Calculated properties

Task: estimate the DFT-r2SCAN result for the CoNi3 (20-21) surface [#194].
Answer: workfunction 4.75 eV

Q: What does DFT-r2SCAN give for the VW4 (215) surface [#139]?
A: The workfunction is 4.21 eV.

Q: What does DFT-r2SCAN give for the V6IrSi (001) surface [#115]?
A: The workfunction is 3.95 eV.

Task: estimate the DFT-r2SCAN result for the TaCoB2 (100) surface [#62] (Co-terminated, with Ta beneath).
Answer: workfunction 4.24 eV

Task: estimate the DFT-r2SCAN result for the BaAgF6 (11-20) surface [#166] (11.3 Å thick film).
Answer: workfunction 7.87 eV

Q: What does DFT-PBEsol give for the Ta3WMo (010) surface [#12] (4.5 Å thick film)?
A: The workfunction is 4.66 eV.

Q: What does DFT-r2SCAN give for the Zr4N3 (101) surface [#139] (Zr-terminated, with ZrN beneath)?
A: The workfunction is 2.83 eV.

Q: What does DFT-PBEsol give for the Ti4VIr3 (100) surface [#139] (10.8 Å thick film)?
A: The workfunction is 4.55 eV.

Task: estimate the MS-PBEl result for a (311)-oriented film of YbAl3 (about 8 Å thick, with indium in place of the outermost aluminum).
Answer: workfunction 3.47 eV

Q: What does HISS give for the Ba2TaO4 (001) surface [#139] (19.9 Å thick film) (remark: doubtful)?
A: The workfunction is 2.58 eV.

Task: estimate the DFT-PBEsol result for the La2Ni3 (110) surface [#64] (8.8 Å thick film).
Answer: workfunction 3.00 eV

Q: What does optB86b-vdW give for the Pd5Al6 (110) surface [#12] (11.0 Å thick film)?
A: The workfunction is 4.46 eV.

Task: estimate the DFT-r2SCAN result for the (11-22) surface of MgNb2N3 [P63/mcm].
Answer: workfunction 3.89 eV

Task: estimate the DFT-r2SCAN result for the (310) surface of Fe4CoSiB2 [I4/mcm].
Answer: workfunction 4.61 eV

Q: What does r²SCAN+rVV10 give for the (111) surface of LaSnBi [Cmcm]?
A: The workfunction is 3.79 eV.

Task: estimate the DFT-r2SCAN result for the MgTiCuIn (110) surface [#99] (6.4 Å thick film).
Answer: workfunction 3.97 eV

Q: What does r²SCAN+rVV10 give for the Hf2CuIn (100) surface [#139] (11.0 Å thick film)?
A: The workfunction is 4.17 eV.

Q: What does DFT-PBEsol give for the (111) surface of Nd2NiIn [Cmcm] (no spin)?
A: The workfunction is 3.42 eV.

Q: What does r²SCAN+rVV10 give for the YTe2 (001) surface [#129] (Te-terminated, with Y beneath)?
A: The workfunction is 4.95 eV.

Task: estimate the r²SCAN+rVV10 result for the Cs2Au3 (0001) surface [#166].
Answer: workfunction 1.73 eV

Task: estimate the DFT-r2SCAN result for the Ba6PdCu (10-11) surface [#163] (Ba-terminated, with Ba, Ba, Cu and Pd beneath).
Answer: workfunction 2.32 eV

Task: estimate the DFT-r2SCAN result for the RhTi3S6 (11-20) surface [#148].
Answer: workfunction 5.42 eV

Task: estimate the DFT-r2SCAN result for the Gd3Co2Ge4 (100) surface [#12] (Ge-terminated, with Gd beneath).
Answer: workfunction 3.44 eV

Task: estimate the DFT-r2SCAN result for the CaCu5 (10-11) surface [#191] (terminated by a half layer of Cu, with Cu and CaCu2 beneath).
Answer: workfunction 4.03 eV